Computed values

compound	symmetry	case	theory	result
Zn2TeSe	#115	V_Se center	r2SCAN+rVV10 with HSE06 band edges	(+2/0) defect level above the top of the valence band 0.93 eV; (+2/0) defect level below the bottom of the conduction band 1.06 eV
Al2TeSe2	#109	Cr_Al center	r2SCAN+rVV10 with HSE06 band edges	(+1/0) defect level above the top of the valence band 0.32 eV; (+1/0) defect level below the bottom of the conduction band 2.96 eV; (0/−1) defect level above the top of the valence band 1.37 eV; (0/−1) defect level below the bottom of the conduction band 1.92 eV; (−1/−2) defect level above the top of the valence band 2.71 eV; (−1/−2) defect level below the bottom of the conduction band 0.58 eV